We ran DFT-r2SCAN on apatite-type Pb5V3O12Cl and found that its electron effective mass for density of states calculations is 4.8 mₑ, its effective density of states in the conduction band at room temperature is 2.7e+20 per cm³, its energy offset of the second conduction band from the first is 0.09 eV, its effective mass of holes is 1.3 mₑ, its hole density-of-states effective mass is 2.0 mₑ and its VB effective density of states at room temperature is 7e+19 per cm³. When Ca2FeNi3Ge4(100) [P-4m2] (top layer CaFeNiGe2, then CaNi2Ge2) is calculated with DFT-r2SCAN, the work function φ is 4.0 eV.